Computed values

Hf₂Ti₄NiSb (hafnium titanium nickel antimonide) (space group Pm), -0.8% (100) biaxial strain
functional: CHGNet 0.3.0 (machine-learned potential)
strain energy: 1.617 meV/atom
avg. in-plane stress (+ = tension): -1.798 GPa

Ba₂BiScO₅ (barium bismuth scandium oxide) (space group Cmc2₁)
functional: DFT (r2SCAN)
remark: has imaginary modes; without LO-TO splitting
highest phonon wavenumber at q = 0 (without LO–TO splitting): 612 1/cm

BiNiPaO6 (space group P312)
functional: hybrid DFT (HSE06)
calculated lowest direct bandgap: 2.94 eV
bandgap calculated with spin–orbit coupling (SOC): 2.79 eV

Ba-Ca-Pb compound BaCaPb (space group Pnma), temp. 600 K
functional: DFT (r2SCAN)
median MFP of heat-carrying phonons: 13 nm
median speed of heat-carrying phonons: 1.4 km/s
median relaxation time τ of the heat carriers: 9.3 ps